Calculated properties

GGA-PBEsol run on Hf3MgB4C2 (space group #166) finished: phonon-limited resistivity at 300 K along the best direction = 16.59 μΩ cm, ratio of the highest to the lowest resistivity by direction = 1.07, phonon-limited resistivity at 77 K by Ziman's formula = 1.40 μΩ cm, rise of the phonon-limited resistivity with temperature at 300 K = 0.503 % per K, Drude lifetime of the electrons at 300 K = 21.3 fs, plasma energy in PBEsol = 3.64 eV
r²SCAN run on V5B6 (space group #65) finished: phonon-limited resistivity at 300 K along the best direction = 10.92 μΩ cm
GGA-PBEsol run on Mn6Co6Ga3Ge (space group R3m) finished: phonon-limited resistivity at 300 K along the best direction = 44.22 μΩ cm